[r2SCAN+U] BaF₇MgTi in No. 14: effective electron mass at 15° to the c direction = 46 m_e
[DFT-r2SCAN] cobaltous iodate in No. 4, at T = 300 K: grain-interior phonon thermal conductivity parallel to a at 100 nm grain size = 2.0 W/m-K, lattice thermal conductivity κL of an individual 100 nm crystallite along the b axis = 1.1 W/m-K, phonon thermal conductivity in the c direction inside one 100 nm grain = 1.9 W/m-K
[DFT-r2SCAN] F₆InKNa₂ in No. 146: F 2p PDOS per atom integrated over occupied states = 5.7, occupied F 2p band center relative to the valence band maximum = -0.77 eV
[DFT-r2SCAN] Mg2AgAl3 in P63/mmc: main component Vzz of the EFG tensor at Al = 0.48 ×10²¹ V/m², electric field gradient asymmetry η at the aluminum nucleus = 0.78, Al quadrupolar coupling constant CQ (absolute value) = 1.70 MHz, maximum aluminum nuclear quadrupole resonance (NQR) frequency = 0.466 MHz
[r2SCAN+rVV10] ClCs₃F₂ in No. 164: volume per atom = 30.5 A^3/atom
[r2SCAN+rVV10] C₁₀H₁₆Cl₂N₄O₃ in No. 2: electron DOS mass mde = 10 m_e, conduction band effective density of states Nc at 300 K = 8.1e+20 cm^-3, gap to the next-higher conduction band = 0.03 eV, hole eff. mass = 10 m_e, valence-band density-of-states effective mass = 12 m_e, effective density of states for holes at T = 300 K = 1e+21 cm^-3
[r2SCAN+rVV10] neptunyl difluoride in No. 166: calculated Eg (monolayer) = 0.89 eV, calculated minimum direct band gap of the monolayer = 0.91 eV, calculated single-layer band gap including spin-orbit interaction = 0.48 eV
[HSE06 + spin-orbit coupling] ZnSe/In0.25Ga0.75P on Ge(110) (remark: this method failed a lab check: barrier for electrons): barrier height for electrons going from the first layer to the second layer = 0.110 eV
[r2SCAN+rVV10] C₈H₁₀CdCl₂N₄ in No. 7: electron DOS mass mde = 4.2 m_e, conduction band effective density of states Nc at 300 K = 2.2e+20 cm^-3, gap to the next-higher conduction band = 0.00 eV, hole eff. mass = 4.7 m_e, valence-band density-of-states effective mass = 6.7 m_e, effective density of states for holes at T = 300 K = 4.3e+20 cm^-3
[r2SCAN+rVV10 shifted to the HSE06 gap] C₁₂H₁₃NO in No. 4: photon energy hν at the 1 per micron onset of direct absorption = 2.77 eV, calculated E_onset − Eg = 0.00 eV, photon energy hν at the 10 per micron onset of direct absorption = 3.18 eV, absorption coefficient at 589 nm from direct transitions = 0.00 per μm, ideal solar cell efficiency for a 0.5 μm thick absorber with direct absorption only = 6.9 %
[DFT-r2SCAN] BiLi₂S₃ in No. 2: formation energy relative to the convex hull = 46 meV/atom, cohesive energy of the solid = 3.28 eV/atom, crystallographic density Dx = 4.05 g/cm^3, formation enthalpy with spin-orbit coupling = -0.849 eV/atom
[a dielectric-dependent hybrid + spin-orbit coupling] PbTiO3/BaTiO3 on PbTiO3(001) (remark: this method failed a lab check: barrier for electrons): barrier height for electrons going from the first layer to the second layer = -0.110 eV
[DFT (LDA)] CoGe₂La in No. 63, (001)-oriented surface, 6.3 Å thick film: workfunction = 3.95 eV
[DFT-r2SCAN] Br₃Li₆N in No. 225: mean atoms-in-molecules (AIM) basin volume for Li = 4.0 Å³, mean atoms-in-molecules (AIM) basin volume for N = 28.8 Å³, mean atoms-in-molecules (AIM) basin volume for Br = 42.4 Å³
[r2SCAN+rVV10] Hg2IrBr8 in C2/m, 193Ir Mössbauer spectrum: isomeric shift of iridium referred to Ir metal = -1.15 mm/s
[HSE12] strontium lanthanum gallate in No. 107, (100)-oriented surface, 5.8 Å thick film: calculated minimum direct band gap = 4.008 eV
[r2SCAN with HSE06 band edges] B-tantalum(V) oxide, silicon-on-tantalum substitution, optimal growth conditions for forming the defect: defect formation energy at the valence band maximum (q = +1) = 2.23 eV, defect formation energy at the valence band maximum (q = -1) = 4.34 eV
[r2SCAN shifted to the HSE06 gap] melilite-type Ge₂MgO₇Sr₂: ordinary refractive index at 589 nm = 1.69, refractive index nc at 589 nm = 1.74
[r2SCAN+rVV10] As₄Ba₃Cu₂ in No. 12: solar absorptance αs (opaque) = 59 %, luminous transmittance of a 10 nm thick film = 33 %, bandwidth of hyperbolic dispersion = 0.00 eV, avg. Im ε_inter for λ from 800 to 2500 nm = 15
[r2SCAN + spin-orbit coupling] PScSe₄ in No. 2 (remark: The undoped crystal's own electrons and holes change the coefficient by 10 μV/K or more up to 10¹⁸ per cm³ at 900 K, and the second set's often at heavier doping and lower temperature too. Those values hang on the gap, and on giving electrons and holes the same relaxation time. r2SCAN usually makes a gap too narrow. HSE06 gives these bands a gap of 1.72 eV): relaxation-time-normalized electrical conductivity of the undoped crystal along its most conductive axis at 600 K = 0.00016 ×10¹⁸ per Ω m s, relaxation-time-normalized electrical conductivity of the undoped crystal along its most conductive axis at 900 K = 0.012 ×10¹⁸ per Ω m s, second-largest eigenvalue of the σ/τ tensor at zero doping and 600 K = 9.2e-05 ×10¹⁸ per Ω m s, second-largest eigenvalue of the σ/τ tensor at zero doping and 900 K = 0.0069 ×10¹⁸ per Ω m s, undoped σ/τ along the least conducting axis at 600 K = 3.1e-05 ×10¹⁸ per Ω m s, undoped σ/τ along the least conducting axis at 900 K = 0.0022 ×10¹⁸ per Ω m s
[DFT-r2SCAN] mu-Nb6Fe7 in R-3m: net magnetic moment μ = 0.00 μB/atom
[r2SCAN+SOC] CaLaY2Te4 in P2/m, +0.8% uniaxial strain along [001]: density of states within about 0.2 eV of the Fermi energy = 0.528 states/eV per atom
[DFT-r2SCAN] AlLi₄NbO₆ in No. 5: Nb quadrupolar coupling constant CQ (absolute value) = 34.9 MHz, maximum niobium nuclear quadrupole resonance (NQR) frequency = 5.78 MHz
[DFT-r2SCAN] Cu3Mn3S8 in R-3m: 11 component of the elastic stiffness tensor in Voigt notation = 141 GPa, 12 component of the elastic stiffness tensor in Voigt notation = 58.8 GPa, 13 component of the elastic stiffness tensor in Voigt notation = 54.7 GPa, 33 component of the elastic stiffness tensor in Voigt notation = 150 GPa, 44 component of the elastic stiffness tensor in Voigt notation = 26.3 GPa, 14 component of the elastic stiffness tensor in Voigt notation = 9.7 GPa